{"formula": "La2Mg4RuCu", "sg": "Amm2", "xc": "r2SCAN", "La 5d partial density of states at the Fermi level per eV per La atom": 1.15, "La 4f partial density of states at the Fermi level per eV per La atom": 0.12, "Ru 4d partial density of states at the Fermi level per eV per Ru atom": 0.66, "Cu 3d partial density of states at the Fermi level per eV per Cu atom": 0.075}
{"formula": "Ag6BiCl12", "sg": "R-3", "xc": "r2SCAN+rVV10", "Ag 4d partial density of states at the Fermi level per eV per Ag atom": 0.76, "Bi 6s partial density of states at the Fermi level per eV per Bi atom": 0.025, "Bi 6p partial density of states at the Fermi level per eV per Bi atom": 0.040, "Cl 3p partial density of states at the Fermi level per eV per Cl atom": 0.55}
{"formula": "TiRuGe", "sg": "Ima2", "xc": "r2SCAN", "Ti 3d partial density of states at the Fermi level per eV per Ti atom": 0.41, "Ru 4d partial density of states at the Fermi level per eV per Ru atom": 0.37, "Ge 4s partial density of states at the Fermi level per eV per Ge atom": 0.006, "Ge 4p partial density of states at the Fermi level per eV per Ge atom": 0.080}
{"formula": "Y2Cu4AlSi3", "sg": "P-4m2", "xc": "r2SCAN", "Y 4d partial density of states at the Fermi level per eV per Y atom": 0.47, "Cu 3d partial density of states at the Fermi level per eV per Cu atom": 0.098, "Al 3p partial density of states at the Fermi level per eV per Al atom": 0.23, "Si 3p partial density of states at the Fermi level per eV per Si atom": 0.31}
{"formula": "ScMgNiCu", "sg": "F-43m", "xc": "r2SCAN", "Sc 3d partial density of states at the Fermi level per eV per Sc atom": 0.97, "Ni 3d partial density of states at the Fermi level per eV per Ni atom": 0.49, "Cu 3d partial density of states at the Fermi level per eV per Cu atom": 0.094}
{"formula": "HfTiGa2", "sg": "I41md", "xc": "r2SCAN", "Hf 5d partial density of states at the Fermi level per eV per Hf atom": 0.45, "Ti 3d partial density of states at the Fermi level per eV per Ti atom": 0.76, "Ga 4s partial density of states at the Fermi level per eV per Ga atom": 0.002, "Ga 4p partial density of states at the Fermi level per eV per Ga atom": 0.082}
{"formula": "Mo3Se4", "sg": "R-3", "xc": "r2SCAN", "Mo 4d partial density of states at the Fermi level per eV per Mo atom": 0.75, "Se 4p partial density of states at the Fermi level per eV per Se atom": 0.28}
{"formula": "Y2NiPtC", "sg": "P4/mmm", "xc": "r2SCAN", "Y 4d partial density of states at the Fermi level per eV per Y atom": 0.43, "Ni 3d partial density of states at the Fermi level per eV per Ni atom": 0.61, "Pt 5d partial density of states at the Fermi level per eV per Pt atom": 0.17, "C 2p partial density of states at the Fermi level per eV per C atom": 0.30}
{"formula": "Sc2Co2Ge2C", "sg": "C2/m", "xc": "r2SCAN", "Sc 3d partial density of states at the Fermi level per eV per Sc atom": 0.66, "Co 3d partial density of states at the Fermi level per eV per Co atom": 0.82, "Ge 4s partial density of states at the Fermi level per eV per Ge atom": 0.016, "Ge 4p partial density of states at the Fermi level per eV per Ge atom": 0.22, "C 2p partial density of states at the Fermi level per eV per C atom": 0.22}
{"formula": "TaNiAl", "sg": "Imma", "xc": "r2SCAN", "Ta 5d partial density of states at the Fermi level per eV per Ta atom": 1.01, "Ni 3d partial density of states at the Fermi level per eV per Ni atom": 0.57, "Al 3p partial density of states at the Fermi level per eV per Al atom": 0.16}
{"formula": "YMn4Fe8", "sg": "I4/mmm", "xc": "r2SCAN", "Y 4d partial density of states at the Fermi level per eV per Y atom": 0.61, "Mn 3d partial density of states at the Fermi level per eV per Mn atom": 0.62, "Fe 3d partial density of states at the Fermi level per eV per Fe atom": 0.66}
{"formula": "BaSrAu4", "sg": "P6/mmm", "xc": "r2SCAN", "Ba 5d partial density of states at the Fermi level per eV per Ba atom": 0.38, "Sr 4d partial density of states at the Fermi level per eV per Sr atom": 0.30, "Au 5d partial density of states at the Fermi level per eV per Au atom": 0.042}
{"formula": "ScRuGe", "sg": "Pnma", "xc": "r2SCAN", "Sc 3d partial density of states at the Fermi level per eV per Sc atom": 0.91, "Ru 4d partial density of states at the Fermi level per eV per Ru atom": 0.95, "Ge 4s partial density of states at the Fermi level per eV per Ge atom": 0.029, "Ge 4p partial density of states at the Fermi level per eV per Ge atom": 0.53}
{"formula": "YZr2Al", "sg": "Cmcm", "xc": "r2SCAN", "Y 4d partial density of states at the Fermi level per eV per Y atom": 0.86, "Zr 4d partial density of states at the Fermi level per eV per Zr atom": 1.12, "Al 3p partial density of states at the Fermi level per eV per Al atom": 0.76}
{"formula": "InSn3Te4", "sg": "P4/mmm", "xc": "r2SCAN+rVV10", "In 5s partial density of states at the Fermi level per eV per In atom": 0.37, "In 5p partial density of states at the Fermi level per eV per In atom": 0.13, "Sn 5s partial density of states at the Fermi level per eV per Sn atom": 0.028, "Sn 5p partial density of states at the Fermi level per eV per Sn atom": 0.071, "Te 5s partial density of states at the Fermi level per eV per Te atom": 0.011, "Te 5p partial density of states at the Fermi level per eV per Te atom": 0.15}
{"formula": "YCoGa3Ge", "sg": "I4mm", "xc": "r2SCAN", "Y 4d partial density of states at the Fermi level per eV per Y atom": 0.29, "Co 3d partial density of states at the Fermi level per eV per Co atom": 0.50, "Ga 4s partial density of states at the Fermi level per eV per Ga atom": 0.031, "Ga 4p partial density of states at the Fermi level per eV per Ga atom": 0.13, "Ge 4s partial density of states at the Fermi level per eV per Ge atom": 0.019, "Ge 4p partial density of states at the Fermi level per eV per Ge atom": 0.15}